CdTe0.875Se0.125/cadmium telluride heterojunction (substrate: CdTe(001)); HSE06 + spin-orbit coupling; conduction band discontinuity ΔE_c (positive if higher in CdTe): 0.154 eV; valence band discontinuity ΔE_v (positive if higher in CdTe0.875Se0.125): -0.029 eV; theoretical bandgap of CdTe0.875Se0.125: 1.141 eV; theoretical bandgap of CdTe: 1.266 eV
BaTi0.75Sn0.25O3/SrTi0.25Sn0.75O3 heterojunction (substrate: BaTi0.75Sn0.25O3(001)); a dielectric-dependent hybrid + spin-orbit coupling (remark: this method failed a lab check: barrier for electrons); conduction band discontinuity ΔE_c (positive if higher in SrTi0.25Sn0.75O3): 1.256 eV
BaZrO3/SrZrO3 on LaInO3(001); a dielectric-dependent hybrid + spin-orbit coupling (remark: this method failed a lab check: barrier for electrons); conduction band discontinuity ΔE_c (positive if higher in SrZrO3): 0.515 eV
Ga0.5Al0.5N/Ga0.8125In0.1875N heterojunction (substrate: GaN(0001)); HSE06 + spin-orbit coupling; conduction band discontinuity ΔE_c (positive if higher in Ga0.8125In0.1875N): -1.104 eV; theoretical bandgap of Ga0.5Al0.5N: 4.121 eV; theoretical bandgap of Ga0.8125In0.1875N: 2.385 eV
zinc oxide/Mg0.0625Cd0.25Zn0.6875O heterojunction (substrate: ZnO(10−10)); HSE06 + spin-orbit coupling; conduction band discontinuity ΔE_c (positive if higher in Mg0.0625Cd0.25Zn0.6875O): -0.406 eV; theoretical bandgap of ZnO: 2.47 eV; theoretical bandgap of Mg0.0625Cd0.25Zn0.6875O: 2.00 eV
Ge0.1875Si0.8125/Sn0.09375Si0.90625 heterojunction (substrate: Ge0.1875Si0.8125(001)); HSE06 + spin-orbit coupling; conduction band discontinuity ΔE_c (positive if higher in Sn0.09375Si0.90625): -0.0552 eV; valence band discontinuity ΔE_v (positive if higher in Ge0.1875Si0.8125): -0.197 eV; theoretical bandgap of Ge0.1875Si0.8125: 1.04 eV; theoretical bandgap of Sn0.09375Si0.90625: 0.788 eV
Si0.25Ge0.75/Ge0.90625Sn0.09375 on Ge(001); HSE06 + spin-orbit coupling; conduction band discontinuity ΔE_c (positive if higher in Ge0.90625Sn0.09375): 0.0203 eV; valence band discontinuity ΔE_v (positive if higher in Si0.25Ge0.75): -0.349 eV; theoretical bandgap of Si0.25Ge0.75: 0.788 eV; theoretical bandgap of Ge0.90625Sn0.09375: 0.459 eV
Al0.5625In0.4375P/Ga0.75Al0.25As heterojunction (substrate: GaAs(110)); HSE06 + spin-orbit coupling; conduction band discontinuity ΔE_c (positive if higher in Ga0.75Al0.25As): 0.086 eV; valence band discontinuity ΔE_v (positive if higher in Al0.5625In0.4375P): -0.658 eV; theoretical bandgap of Al0.5625In0.4375P: 2.196 eV; theoretical bandgap of Ga0.75Al0.25As: 1.624 eV
Cd0.5Zn0.5S/zinc selenide heterojunction (substrate: GaAs(001)); HSE06 + spin-orbit coupling; conduction band discontinuity ΔE_c (positive if higher in ZnSe): 0.375 eV; valence band discontinuity ΔE_v (positive if higher in Cd0.5Zn0.5S): -0.622 eV; theoretical bandgap of Cd0.5Zn0.5S: 2.565 eV; theoretical bandgap of ZnSe: 2.318 eV
β-In0.5Al1.5O3/β-AlGa0.75In0.25O3 heterojunction (substrate: β-Al0.5Ga1.5O3(−201)); a dielectric-dependent hybrid + spin-orbit coupling; conduction band discontinuity ΔE_c (positive if higher in β-AlGa0.75In0.25O3): -0.348 eV; theoretical bandgap of β-In0.5Al1.5O3: 6.102 eV; theoretical bandgap of β-AlGa0.75In0.25O3: 5.802 eV
Mg0.5Hg0.5Te/Mg0.8125Hg0.1875Te heterojunction (substrate: CdTe(001)); HSE06 + spin-orbit coupling; conduction band discontinuity ΔE_c (positive if higher in Mg0.8125Hg0.1875Te): 0.502 eV; valence band discontinuity ΔE_v (positive if higher in Mg0.5Hg0.5Te): 0.343 eV; theoretical bandgap of Mg0.5Hg0.5Te: 1.164 eV; theoretical bandgap of Mg0.8125Hg0.1875Te: 2.010 eV
GaSb/In0.8125Al0.1875As on In0.125Al0.875Sb(001); HSE06 + spin-orbit coupling; conduction band discontinuity ΔE_c (positive if higher in In0.8125Al0.1875As): -0.567 eV; valence band discontinuity ΔE_v (positive if higher in GaSb): 0.554 eV; theoretical bandgap of GaSb: 0.369 eV; theoretical bandgap of In0.8125Al0.1875As: 0.356 eV
GaSb0.25As0.75/Ga0.875Al0.125As heterojunction (substrate: GaAs(001)); HSE06 + spin-orbit coupling; conduction band discontinuity ΔE_c (positive if higher in Ga0.875Al0.125As): 0.041 eV; valence band discontinuity ΔE_v (positive if higher in GaSb0.25As0.75): 0.457 eV; theoretical bandgap of GaSb0.25As0.75: 0.941 eV; theoretical bandgap of Ga0.875Al0.125As: 1.439 eV